With GGA-PBEsol, we obtain for La2Mn3ZnSn4 (space group P-4m2) (remark: not the ground state) a density of states within about 0.2 eV of the Fermi energy of 0.703 states/eV per atom, a spin polarization near E$_{F}$ of -43.88 % and a maximum local spin moment of 3.439 μB. Calculations on Al$_{5}$Ni$_{3}$Pt$_{2}$(110) surface (space group P4/mmm, #123) (4.2-Å-thick slab) with optPBE-vdW yield a density of states within about 0.2 eV of the Fermi energy of 0.611 states/eV per atom.